Computed values

We ran r2SCAN with spin–orbit coupling on conduction-band electrons in SnIn5Sb3Te (P1, no. 1) (remark: The undoped crystal's own electrons and holes change the coefficient by 10 μV/K or more up to 10¹⁸ per cm³ at 600 K and up to 10¹⁹ at 900 K, and the second set's often at heavier doping and lower temperature too. Those values hang on the gap, and on giving electrons and holes the same relaxation time. r2SCAN usually makes a gap too narrow. HSE06 gives these bands a gap of 0.12 eV) and found that its thermoelectric power (TEP) at 900 K with doping of 1e+18 per cubic centimetre is -83 uV/K and its thermoelectric power (TEP) at 900 K with doping of 1e+19 per cubic centimetre is -129 uV/K.
We ran r²SCAN on BiZn2Pd8 (C2/m, no. 12) and found that its zz component of the Zn electric-field-gradient tensor in its principal axis system is -1.64 ×10²¹ V/m², its Zn-site field-gradient asymmetry parameter is 0.70, its modulus of the zinc nuclear quadrupole coupling e²Qq/h is 4.84 MHz, its highest-frequency Zn NQR line is 1.35 MHz, its zz component of the Bi electric-field-gradient tensor in its principal axis system is -25.6 ×10²¹ V/m² and its Bi-site field-gradient asymmetry parameter is 0.15.
When RhZnAc2O6 (P2_1/c, no. 14) is calculated with r²SCAN, the zz component of the Ac electric-field-gradient tensor in its principal axis system is -22.1 ×10²¹ V/m² and the Ac-site field-gradient asymmetry parameter is 0.02.
When C16H24AgKN4O12 (I4/m, no. 87) is calculated with r2SCAN+rVV10, the effective mass of holes in the a–b plane is 18 m0 and the hole effective mass along c is 5.4 m0.
We ran r²SCAN on PbFCl-type LaSeF (P4/nmm, no. 129) and found that its formation energy is -3.34 eV atom⁻¹.
We ran r2SCAN+rVV10 shifted to the HSE06 gap on C21H30AuF6Sb (R3, no. 146) and found that its static index of refraction (electronic only) is 1.69, its high-frequency dielectric constant is 2.86, its real refractive index (589 nm) is 1.72, its optical birefringence (λ → ∞) is 0.096, its refractive-index anisotropy at 589 nm is 0.110 and its constringence is 41.
We ran evGW0 on orthorhombic InLaO3 (r2SCAN-optimized structure) and found that its theoretical minimum direct band gap is 4.92 eV.
When Mg6Sr2Ge3 (P-62m, no. 189) is calculated with r²SCAN, the zz component of the Sr electric-field-gradient tensor in its principal axis system is -1.14 ×10²¹ V/m², the Sr-site field-gradient asymmetry parameter is 0.00, the modulus of the strontium nuclear quadrupole coupling e²Qq/h is 8.42 MHz, the highest-frequency Sr NQR line is 1.40 MHz, the zz component of the Ge electric-field-gradient tensor in its principal axis system is -4.38 ×10²¹ V/m² and the Ge-site field-gradient asymmetry parameter is 0.72.
When MgLi2Si2Te2Se4 (P1, no. 1) is calculated with r²SCAN, the V/N is 26.6 Å3/atom.
When LaNaCl4 (C2/c, no. 15) is calculated with r2SCAN+rVV10 shifted to the HSE06 gap, the static index of refraction (electronic only) is 1.75, the high-frequency dielectric constant is 3.06, the real refractive index (589 nm) is 1.77, the optical birefringence (λ → ∞) is 0.033, the refractive-index anisotropy at 589 nm is 0.036 and the constringence is 43.
When cubic NaCl (110) on monoclinic LaTaO4 (001), lattice match 2 is calculated with r2SCAN+rVV10 with HSE06 band edges, the valence band offset Ev(NaCl) − Ev(LaTaO4) is -0.403 eV and the conduction band offset Ec(NaCl) − Ec(LaTaO4) is 1.28 eV.
When CuPtCo2 (P4mm, no. 99) (constrained to the Co2NiCu lattice) is calculated with GGA-PBEsol, the mean nearest-neighbour (NN) spacing is 2.381 Å and the avg. NN distance at the Pt site (12 neighbors) is 2.533 Å.